DFT results

Q: What does r2SCAN+rVV10 with HSE06 band edges give for a missing oxygen atom in PdGeO$_4$ in C2/m (Wyckoff position 4i (0.11, 0, 0.38)) (remark: further charges may be stable)?
A: The unpaired electrons (charge +2) is 0.00, the unpaired electrons (charge +1) is 1 and the unpaired electrons (charge 0) is 0.00.

Task: estimate the r2SCAN meta-GGA result for the Ba 3d core level of BaV$_{10}$O$_{15}$ in Cmce (reference: barium, in space group 229).
Answer: binding energy from the valence band top 780.66 eV, binding energy shift 0.16 eV, initial state part of the shift -1.47 eV and screening part of the shift 1.62 eV

Task: estimate the r2SCAN+U result for SrLaCrO4 in I4mm (at 600 K).
Answer: median free path (heat carriers) 13 nm, median speed (heat carriers) 3.5 km/s and median lifetime (heat carriers) 3.3 ps

Q: What does r2SCAN+rVV10 give for Ca$_2$LaIr in Amm2?
A: The formation energy is -0.3 eV per atom.

Q: What does HSE06 + spin-orbit coupling give for Ag3InGa2Se6 in I-4?
A: The undoped Seebeck coefficient (a, 900 K) is -538 μV/K and the undoped Seebeck coefficient (c, 900 K) is -571 μV/K.

Q: What does r2SCAN meta-GGA give for Ni$_2$Al in Fd$\bar{3}$m?
A: The lowest optical phonon at the zone centre (negative if imaginary) is -56.40 cm⁻¹.

Task: estimate the DFT (PBEsol) result for Pb4PBiO in I4mm.
Answer: volume 27 Å³ per atom

Q: What does r2SCAN0 give for RbLuYSbO6 in C2?
A: The electronic permittivity is 2.98, the lowest optical vibration at Γ is 34 cm⁻¹ and the highest vibration at Γ, with the longitudinal shift is 763 cm⁻¹.

Task: estimate the r2SCAN+SOC result for Hf$_2$AlSi$_2$ in Immm.
Answer: formation energy -0.7 eV per atom

Q: What does r2SCAN meta-GGA give for Ba$_3$(BO$_3$)$_2$ in Pnnm?
A: The field gradient Vzz (B) is 2.64 ×10²¹ V/m², the field gradient's asymmetry (B) is 0.04, the quadrupole coupling size (B) is 2.59 MHz and the highest NQR line (B) is 1.30 MHz.

Task: estimate the DFT-LDA result for Sc$_2$Se$_3$ in R$\bar{3}$m.
Answer: elastic constant C13 15.19 GPa, elastic constant C33 54.70 GPa, elastic constant C44 12.64 GPa and Poisson's ratio (Hill average) 0.252

Q: What does r2SCAN + spin-orbit coupling give for CoRh4Pt5 in Pmmm?
A: The magnetic anisotropy constant is 2.05 MJ/m³ and the magnetic anisotropy energy is 1.8 meV per magnetic atom.